First-principles data

CsCuMoO4 in I-4, (100) surface, on: cation by r2SCAN+U => cation-site CO adsorption energy -1.03 eV, cation-site H2O adsorption energy -0.60 eV, relative energy of adsorption ΔEad(CO) − ΔEad(H2O) at a surface metal or metalloid ion -0.42 eV
Ga10NiLa2 in I4/mmm, no. 139 by r2SCAN meta-GGA => phonon energy at 50% accumulation of the 77 K electrical resistivity 9.9 meV
Cs2RbAlSb2 in Ibam by r2SCAN+rVV10 => 11 component of the elastic stiffness tensor in Voigt notation 18.7 GPa, 12 component of the elastic stiffness tensor in Voigt notation 8.7 GPa, 13 component of the elastic stiffness tensor in Voigt notation 5.6 GPa, 22 component of the elastic stiffness tensor in Voigt notation 28.7 GPa, 23 component of the elastic stiffness tensor in Voigt notation 9.9 GPa, 33 component of the elastic stiffness tensor in Voigt notation 37.9 GPa
Zr5Te4(110)/CaGa4O7(110) interface by r2SCAN+rVV10 => shortest interatomic distance across the interface 2.02 Å, dipole potential step across the interface -0.34 eV
Al3Co in Pnma, no. 62 by r2SCAN meta-GGA => mean on-site force constant Φii of Co 181 N/m, mean on-site force constant Φii of Al 134 N/m
Ag5LaBa2S6 in C2/m, no. 12, F at the S position (F_S), site 4i at 0.41 0 0.26 by HSE06 hybrid DFT => (+1/-1) CTL above the VBM 1.65 eV, (+1/-1) CTL below the CBM 0.61 eV
GaFe5 in Cmmm, no. 65 by r2SCAN meta-GGA => g(EF) 0.52 per eV per atom
aragonite-type PbCO3, Bi at the Pb position (Bi_Pb) by r2SCAN with HSE06 band edges (remark: further charges may be stable) => no. of unpaired electrons for defect charge +1 0.00, no. of unpaired electrons for defect charge 0 1, no. of unpaired electrons for defect charge -1 0.00